Q: What does PBEsol give for MgCdZnSe3 in R3m (remark: doubtful)?
A: The mean clamped-ion dielectric constant is 6.505, the average lattice thermal conductivity at 300 K is 5.147 W/(m·K), the κ_L perpendicular to c at 300 K is 5.784 W/(m·K), the lattice thermal conductivity in the c direction at 300 K is 3.874 W/(m·K), the isotopically pure lattice thermal conductivity κ_pure at 300 K, averaged over x, y and z is 5.301 W/(m·K) and the zero-frequency electronic refractive index (directional average) is 2.551.

Q: What does r²SCAN+rVV10 with HSE06 band edges give for 1L-PtSeTe/1L-W0.75Mo0.25Se2?
A: The conduction-band offset (top layer minus the bottom layer) is -0.153 eV.

Q: What does r2SCAN give for Sr2CuAu3As4 in P-4m2?
A: The unscreened plasma energy of the conduction electrons is 4.06 eV, the lowest bare plasma energy over all polarisations is 2.69 eV, the energy of the lowest-lying plasmon is 13.18 eV, the opaque-surface solar absorptance α_sol is 51 %, the VLT (10 nm film) is 34 % and the energy width ΔE of the hyperbolic window is 0.00 eV.

Task: estimate the MACE-MPA-0 (machine-learned potential) result for Eu2NiCuAs2 in P-6m2.
Answer: formation energy per atom -0.87 eV per atom

Q: What does r2SCAN give for Mn4GeSe8 in F-43m?
A: The first moment of the normalized manganese partial phonon density of states is 180 cm⁻¹, the first moment of the normalized germanium partial phonon density of states is 160 cm⁻¹ and the first moment of the normalized selenium partial phonon density of states is 121 cm⁻¹.

Task: estimate the r²SCAN + SOC result for CoNi5Rh2 in I4/mmm.
Answer: Co orbital magnetic moment (spin quantization axis along c) 0.073 Bohr magnetons and μ_orb of Co (spins ∥ a) 0.076 Bohr magnetons

Task: estimate the r²SCAN with HSE06 band edges result for Si on B's site in Pr2MoB2O9 in P-1 (site 2i at 0.24 0.75 0.84, in the growth that favours it most).
Answer: formation energy in the +1 charge state with the Fermi level at the valence band maximum -1.88 eV and formation energy in the 0 charge state with the Fermi level at the valence band maximum 1.53 eV

Task: estimate the r2SCAN result for YbNi2Si2 in I4/mmm.
Answer: formation energy per atom -0.77 eV per atom